{"formula": "In3BN2P2", "sg": "P-4m2", "case": "-1.5% biaxial strain parallel to (001)", "xc": "PBEsol+D3", "DOS near EF (about ±0.2 eV) [states/eV per atom]": 0.133}
{"formula": "RuNi4Al5", "sg": "C2/m", "case": "(100) surface, d_slab = 5.9 Å", "xc": "HSE06", "DOS near EF (about ±0.2 eV) [states/eV per atom]": 0.305}
{"formula": "LaY2RhPd2Al3", "sg": "Amm2", "xc": "HSE06", "DOS near EF (about ±0.2 eV) [states/eV per atom]": 0.497}
{"formula": "SrMnNiAs2", "sg": "I-4m2", "xc": "rMS-RPBEl", "DOS near EF (about ±0.2 eV) [states/eV per atom]": 0.465, "spin polarization ratio near the Fermi energy [%]": 59.07, "maximum local spin moment [Bohr magnetons]": 3.305}
{"formula": "Rh3NiAl6", "sg": "Amm2", "case": "under 8 GPa", "xc": "BEEF-vdW", "DOS near EF (about ±0.2 eV) [states/eV per atom]": 0.435}
{"formula": "AgInSn", "sg": "P4_2/mmc", "xc": "HISS", "DOS near EF (about ±0.2 eV) [states/eV per atom]": 0.360}
{"formula": "MgNbPt2", "sg": "P4/mmm", "case": "(110) surface, d_slab = 10.1 Å", "xc": "HSE06", "DOS near EF (about ±0.2 eV) [states/eV per atom]": 0.431}
{"formula": "fcc gold", "case": "uniaxially strained by -1.5% along [001]", "xc": "HSE06", "DOS near EF (about ±0.2 eV) [states/eV per atom]": 0.234, "mean Fermi velocity ⟨vF⟩ [10⁵ m/s]": 16.35, "E_strained − E_unstrained [meV per atom]": 0.684, "uniaxial stress (tension positive) [GPa]": -0.595}
{"formula": "η-AuSn4", "sg": "Ccce", "case": "uniaxially strained by -0.8% along [001]", "xc": "MS0", "DOS near EF (about ±0.2 eV) [states/eV per atom]": 0.422}
{"formula": "TaCoNi2Al4", "sg": "P4/mmm", "xc": "WC", "DOS near EF (about ±0.2 eV) [states/eV per atom]": 0.438, "spin polarization ratio near the Fermi energy [%]": 0.85, "maximum local spin moment [Bohr magnetons]": 0.715}
{"formula": "LaRh2Ge2", "sg": "I4/mmm", "xc": "WC", "DOS near EF (about ±0.2 eV) [states/eV per atom]": 0.558}
{"formula": "LaNiAl4Ge2", "sg": "R-3m", "xc": "r2SCAN", "DOS near EF (about ±0.2 eV) [states/eV per atom]": 0.197}
{"formula": "Co2PtNi2Al5", "sg": "P4mm", "xc": "r2SCAN", "DOS near EF (about ±0.2 eV) [states/eV per atom]": 0.461}
{"formula": "RhCo5Ni4", "sg": "P3m1", "xc": "PBEsol", "DOS near EF (about ±0.2 eV) [states/eV per atom]": 1.096, "spin polarization ratio near the Fermi energy [%]": -56.20, "maximum local spin moment [Bohr magnetons]": 1.766}
{"formula": "Zr4RuCu", "sg": "Cmmm", "xc": "LDA", "DOS near EF (about ±0.2 eV) [states/eV per atom]": 0.664}
{"formula": "TiNbMoP3", "sg": "R3", "xc": "r2SCAN", "DOS near EF (about ±0.2 eV) [states/eV per atom]": 0.175}
{"formula": "rutile niobium dioxide", "case": "under 2.5 GPa", "xc": "rev-vdW-DF2", "DOS near EF (about ±0.2 eV) [states/eV per atom]": 0.518}
{"formula": "HfRh2Cu", "sg": "P4/mmm", "xc": "r2SCAN", "DOS near EF (about ±0.2 eV) [states/eV per atom]": 0.831, "mean Fermi velocity ⟨vF⟩ [10⁵ m/s]": 3.069, "G_VRH [GPa]": 90.24, "aggregate Young's modulus Y (VRH) [GPa]": 236.9, "single-crystal elastic constant C11 [GPa]": 298.5, "single-crystal elastic constant C12 [GPa]": 145.7}
{"formula": "ScNiCr2O6", "sg": "R3", "case": "uniaxially strained by -2.4% along [11-20]", "xc": "r2SCAN", "DOS near EF (about ±0.2 eV) [states/eV per atom]": 0.418, "spin polarization ratio near the Fermi energy [%]": 99.99, "maximum local spin moment [Bohr magnetons]": 2.638, "E_strained − E_unstrained [meV per atom]": 3.873, "uniaxial stress (tension positive) [GPa]": -5.354}
{"formula": "Nb5MoSn2", "sg": "P-4m2", "xc": "TM", "DOS near EF (about ±0.2 eV) [states/eV per atom]": 1.139}
{"formula": "La3As2Bi", "sg": "P-3m1", "case": "at the lattice parameters of Y3As2Bi", "xc": "HSE06", "DOS near EF (about ±0.2 eV) [states/eV per atom]": 0.148}
{"formula": "MoWAl", "sg": "Cmcm", "xc": "HSE06", "DOS near EF (about ±0.2 eV) [states/eV per atom]": 0.392}
{"formula": "BaSrNiSbO6", "sg": "F-43m", "xc": "PBEsol", "DOS near EF (about ±0.2 eV) [states/eV per atom]": 0.166}
{"formula": "SrMgSi3", "sg": "I-4m2", "case": "at the lattice parameters of SrMgAl3", "xc": "BEEF-vdW", "DOS near EF (about ±0.2 eV) [states/eV per atom]": 0.285}